formula & space group & functional & remark & result \\
\hline
CsCl-type HfCo & - & r²SCAN & not the ground state & net magnetic moment 0.98 μB per formula unit \\
Mn₂CuF₉ & #164 & r2SCAN+U & - & magnetic moment 6.0 μB/formula unit \\
V₃MgN & #221 & TPSS & another spin order may be lower & M_tot 1.50 μB per formula unit \\
SnNiLi₂ & #216 & r²SCAN & - & total spin moment 0.00 μB/formula unit \\
MoLa₂O₅ & #62 & r²SCAN & - & net moment per formula unit 0.00 μB \\
FeMnLi₂O₄ & #119 & PBEsol & other calculations of this phase find no net moment & total magnetic moment per formula unit 7.99 μ_B \\
Sc₆CoBr₁₀ & #2 & r2SCAN+rVV10 & - & magnetic moment 0.00 μB/formula unit \\
Pd2Te & Cmc21 & r²SCAN & - & total magnetic moment per formula unit 0.00 μ_B \\
HgCuF₇ & #4 & SCAN & - & net magnetic moment 0.00 μB per formula unit \\
Hf₄O₁₀Te & #4 & r²SCAN & - & net moment per formula unit 0.00 μB \\
NiCoFe₂ & #8 & LDA & another spin order may be lower & net magnetic moment 7.31 μB/formula unit \\
SrCaH₇B & #14 & r²SCAN & - & magnetic moment 0.00 μB/formula unit \\
Y2MnV3Al4C2 & Fmmm & vdW-DF-cx & not the ground state & magnetic moment 2.23 μB per formula unit \\
MoWV₂S₈ & #187 & PBE & another spin order may be lower & total spin moment per formula unit 1.55 μB \\
α-cobalt(II) orthosilicate & - & optB86b-vdW & in its own antiferromagnetic order & net magnetic moment 0.00 μB per formula unit \\
ScLiRb₂Cl₆ & #225 & r²SCAN & - & magnetic moment 0.00 μB/formula unit \\
CaAgCl₃ & #63 & r²SCAN & - & magnetic moment 0.00 μB per formula unit \\
KNaNiF4 & I4mm & PW91 & another spin order may be lower & M_tot 2.00 μB per formula unit \\
Ag2AlBS4 & P2221 & r²SCAN & - & total magnetic moment 0.00 μB/formula unit \\
Cs2KCr3Te6 & C2/m & PBEsol & another spin order may be lower & total spin moment 9.0 μB/formula unit \\
Pu₂SeS & #123 & r²SCAN & another spin order may be lower & total spin moment 11.49 μB per formula unit \\
Hf3FeIr2 & P4/mmm & r2SCAN+rVV10 & doubtful; another spin order may be lower & net magnetic moment 1.72 μB/formula unit \\
AlNi₅ & #123 & PBEsol & another spin order may be lower & magnetic moment 1.53 μB per formula unit \\
Cu4O3 & I41/amd & PBEsol & other calculations of this phase find no net moment & net magnetic moment 0.89 μB/formula unit \\
MoTi₅N₆ & #12 & r²SCAN & - & total magnetic moment per formula unit 0.00 μB \\
UBi₃K₃Se₈ & #166 & r2SCAN+rVV10 & - & magnetic moment 0.00 μB/formula unit \\
ReSc₆O₁₂ & #148 & r2SCAN+rVV10 & the magnetic order is undecided & magnetic moment per formula unit 0.00 μB \\
HfRh & Pm-3m & PBEsol & - & total magnetic moment per formula unit 0.00 μB \\
YFe2O4 & C2/m & r2SCAN+U & - & magnetic moment 0.00 μB per formula unit \\
Fe₃VB₄ & #115 & r²SCAN & - & total spin moment 6.27 μB per formula unit \\
CuSrCl₄ & #140 & revTPSS & not the ground state & total spin moment per formula unit 1.00 μB \\
Ga₃Ir₄MnY₂ & #115 & r²SCAN & - & total magnetic moment per formula unit 0.00 μ_B \\